DFT results

compound, symmetry, system, method, remark, result
ordered Cd₀.₄Zn₀.₆S₀.₆Se₀.₄, No. 160, -, DFT (PBEsol), doubtful, direction-averaged optical dielectric constant 7.018; isotropically averaged refractive index n(λ → ∞) 2.649
ordered Zn₀.₅Cd₀.₅Ti₂O₅, No. 38, -, DFT (r2SCAN), -, direction-averaged optical dielectric constant 3.856; isotropically averaged refractive index n(λ → ∞) 1.964
BaMgSbF, P4/nmm, -, DFT (PBEsol), doubtful, direction-averaged optical dielectric constant 7.248; isotropically averaged refractive index n(λ → ∞) 2.692
K₂ScSbTe₃S, No. 6, uniaxial [001] strain of -1.2%, r2SCAN+D3(BJ)-ATM, -, direction-averaged optical dielectric constant 8.365; isotropically averaged refractive index n(λ → ∞) 2.892
BeCd4SSe4, Imm2, -, DFT (PBEsol), doubtful, direction-averaged optical dielectric constant 7.400; isotropically averaged refractive index n(λ → ∞) 2.720
Pb₃CaTe₄, No. 65, -, DFT (PBEsol), doubtful, direction-averaged optical dielectric constant 18.73; average lattice thermal conductivity at 300 K 2.085 W m-1 K-1; orientation-averaged phonon thermal conductivity at 300 K for isotopically pure material 2.094 W m-1 K-1; isotropically averaged refractive index n(λ → ∞) 4.327
ordered Mg₀.₂₅Cd₀.₂₅Hg₀.₂₅Zn₀.₂₅S, No. 6, -, DFT (PBEsol), doubtful, direction-averaged optical dielectric constant 6.348; isotropically averaged refractive index n(λ → ∞) 2.520
BaCaAuSb, F-43m, -, DFT (PBEsol), doubtful, direction-averaged optical dielectric constant 29.17; isotropically averaged refractive index n(λ → ∞) 5.401